First-principles data

compound & symmetry & method & result \\
\hline
YCuF6 & R-3m & SevenNet-0 (machine-learned potential) & unit-cell volume (hexagonal axes, Z = 3) 267.8 Å³ \\
CaHfRh$_{4}$Si$_{4}$ & P4/mmm & r²SCAN & unit cell volume 157.5 Å³; number of formula units Z 1 \\